First-principles data

According to GGA-PBEsol, KLaPo₂ (P6₃/mmc, no. 194) has a lowest ω_opt(Γ) (< 0 if imaginary) of 21.72 1/cm.
At the r²SCAN level, the In–Sc antisite pair in antiperovskite Sc₃InN (Pm3̄m, no. 221) (charge: 0) shows a defect formation energy E_form of a closely spaced antisite pair of 5.57 eV.